Computed values

[r2SCAN] ordered Hf₀.₇₅Zr₀.₂₅Ni in Pmm2: mean energy of a set of vacancies = 2.17 eV